| Formula | Symmetry | Functional | Cell volume [Å³] | Number of atoms in the cell |
|---|---|---|---|---|
| BaCu2S2 | I4/mmm | PET-MAD-S 1.6 (machine-learned potential) | 190.1 | 10 |